{"compound": "TiPtSi", "space_group": "F-43m", "method": "TM", "unit cell volume [Å³]": 199.8, "number of atoms in the cell": 12}
{"compound": "holmium aluminate", "space_group": "Pnma", "method": "r²SCAN", "volume of the conventional unit cell (20 atoms) [Å³]": 201.2}
{"compound": "Be2ZnSe3", "space_group": "Cc", "method": "OFR2", "volume of the unit cell [Å³]": 448.6, "number of formula units Z": 4, "volume per atom [Å³]": 18.69}
{"compound": "copper iron chloride (CuFeCl5)", "space_group": "P-1", "method": "r2SCAN+U+rVV10", "unit cell volume [Å³]": 337.3, "number of formula units Z": 2}
{"compound": "MgAu2Al intermetallic", "space_group": "Fm-3m", "method": "r²SCAN", "conventional cell volume (Z = 4) [Å³]": 266.6, "volume per atom [Å³]": 16.66}
{"compound": "Ta5Co intermetallic", "space_group": "P2/m", "method": "PET-OMat-S (machine-learned potential)", "unit-cell volume (6 atoms) [Å³]": 101.8}
{"compound": "wurtzite ZnO", "space_group": "P63mc", "method": "GGA-PBE", "unit cell volume [Å³]": 49.31, "number of formula units Z": 2, "volume per atom [Å³]": 12.33}
{"compound": "Ga2Al3P3As2", "space_group": "R3m", "method": "r²SCAN", "unit cell volume (hexagonal axes) [Å³]": 641.3, "number of formula units Z": 3}
{"compound": "Zr4Cu4HgGe", "space_group": "Cmmm", "method": "GGA-PBEsol", "unit cell volume (Z = 2) [Å³]": 334.2}
{"compound": "tin tungsten oxide (Sn2WO5)", "space_group": "P21/c", "method": "r2SCAN+rVV10", "unit cell volume [Å³]": 1048, "number of atoms in the cell": 64, "volume per atom [Å³]": 16.37}
{"compound": "indium scandium nitride (In3ScN4)", "space_group": "Pc", "method": "GGA-PBEsol", "volume of the conventional unit cell [Å³]": 241.1, "number of atoms in the cell": 16}
{"compound": "K2PtI6", "space_group": "Fm-3m", "method": "TPSS", "unit cell volume (Z = 4) [Å³]": 1489}
{"compound": "cesium thallium indium iodide (Cs4Tl3InI8)", "space_group": "P-3m1", "method": "GGA-PBE", "unit cell volume (Z = 1) [Å³]": 837.2, "volume per atom [Å³]": 52.32}
{"compound": "hexagonal tungsten carbide", "method": "PET-MAD (a learned potential that was trained on r2SCAN), at its own relaxed structure and not DFT's", "unit cell volume (2 atoms) [Å³]": 21.06}
{"compound": "chromium iron arsenide (CrFeAs)", "space_group": "P-62m", "method": "GGA-PBE", "cell volume [Å³]": 116.5, "number of formula units Z": 3}
{"compound": "Li8SbAsV2O12", "space_group": "C2", "method": "GGA-PBE", "remark": "not the ground state", "unit cell volume (Z = 2) [Å³]": 448.7, "volume per atom [Å³]": 9.349}